First-principles data

FeCo2Pt (P4/mmm), neutral Co-on-Fe antisite, 32-atom cell by r2SCAN meta-GGA => DOS within ~0.4 eV of EF 0.710 states/eV per atom, spin polarisation of the electronic states near the Fermi level -66.68 %, M_tot per cell 56.76 μ_B, highest spin magnetic moment among all atomic sites 3.188 μ_B
GaN (gallium nitride), Cd-Ca pair (Cd_Ga–Ca_Ga) by r2SCAN meta-GGA => (+1/0) level relative to the valence band maximum -0.17 eV, (0/-1) level relative to the valence band maximum 0.17 eV, (-1/-2) level relative to the valence band maximum 0.91 eV
Li₃SbS₃ (lithium thioantimonite) (Pna2₁) by r2SCAN meta-GGA (remark: signs depend on the cell's orientation) => r33^el -0.52 pm/V, r42^el -0.29 pm/V, r13^el 0.00 pm/V, r23^el -0.32 pm/V, r51^el 0.00 pm/V
InAlSbAs (P3m1), (11-20) surface, 4.3 Å film by HISS => E_vac − E_CBM 3.48 eV
film of cubic GaP(110) on orthorhombic PrScO₃(100) by r2SCAN+rVV10 with HSE06 band edges (remark: 4f levels left out) => valence-band offset (GaP minus PrScO₃) 2.70 eV, conduction-band offset (GaP minus PrScO₃) -1.15 eV
GaTe (gallium telluride) (R3̄m) by r2SCAN+rVV10 => hull distance 6 meV atom⁻¹, cohesive energy Ec 3.18 eV/atom, mass per unit volume 5.39 g cm⁻³, SOC-corrected formation energy -0.403 eV/atom [measured: GaTe (C2/m): formation enthalpy = -78 kJ/mol (298 K, calorimetry); GaTe (monoclinic, C2/m): density = 5.44 g/cm³]
YPS₄ (yttrium thiophosphate) (P1̄), T/K = 300 by r2SCAN+rVV10 => phonon frequency below which 50% of the heat is carried 38 cm-1, phonon frequency below which 90% of the heat is carried 108 cm-1
CaCuGa (Imm2) by r2SCAN meta-GGA => mean Bader charge on calcium atoms 1.35 e, mean Bader charge on copper atoms -0.73 e, mean Bader charge on gallium atoms -0.62 e